DFT results

| Crystal | Symmetry | Functional | Result |
|---|---|---|---|
| In3B2NAs4 | R3m | MACE-MPA-0 (machine-learned potential) | volume 20.2 Å³ per atom |
| Pd2ZrGa | Fm-3m | B3LYP | formation energy -0.80 eV per atom |